Simulation summary

HSE06 run on NaLi3SiO4 (#88) finished: computed energy band gap = 6.5 eV
HSE06 run on Cu16OsMo7O32 (#1) finished: computed energy band gap = 1.4 eV
HSE06 run on Ti5CO2N2 (#166) finished: computed energy band gap = 0.0 eV
HSE06 run on LaAsO3 (#14) finished: computed energy band gap = 4.8 eV
LDA run on ThOI2 (#160) finished: computed energy band gap = 1.4 eV
WC run on Hf5AlC2 (P-6m2) finished: computed energy band gap = 0.0 eV
HSE06 run on Au8Zn2Sn(100) slab (#12), slab thickness = 14.1 Å finished: computed energy band gap = 0.0 eV
r²SCAN run on Ta2WTi (#225), lattice parameters set to Ta2WCu values finished: computed energy band gap = 0.0 eV
r2SCAN0 run on CsSnI3 (Pnma), on the r2SCAN+rVV10 structure (remark: it relaxed far from the starting structure) finished: computed energy band gap = 1.7 eV
HSE06 run on KNa2AgO2 (#58) finished: computed energy band gap = 3.2 eV
r²SCAN run on Mn2As (#62) finished: computed energy band gap = 0.0 eV
LDA run on CaCu5-type SrPt5 finished: computed energy band gap = 0.0 eV
GW (G0W0@PBE) run on ordered W0.5Mo0.5S0.5Se1.5 (#6), under uniaxial strain of +1.6% in the [010] direction finished: computed energy band gap = 1.2 eV
HSE06 run on Y10Si3Se7 (#12) finished: computed energy band gap = 0.0 eV
r²SCAN run on ordered In0.5Al0.5S (#140) finished: computed energy band gap = 0.0 eV
HSE06 run on ZnCoP2O7 (#5) finished: computed energy band gap = 5.0 eV